First-principles data

HSE predicts that NaTlO (sodium thallium oxide) [Pmmn, no. 59] has a computed electronic band gap of 1.0 eV.
r²SCAN gives the Sr-Ca-Ni-Sn compound SrCaNi4Sn2 [P-6m2, no. 187] an unscreened free-carrier plasma energy ħω_p of 5.11 eV, a lowest principal unscreened plasma frequency of 2.22 eV, an energy of the lowest-lying plasmon of 12.08 eV, a quasi-static Q_LSPR (−ε_1/ε_2) at 633 nm of 0.05, a solar absorptance of an opaque sample of 44 % and a VLT (10 nm film) of 37 %.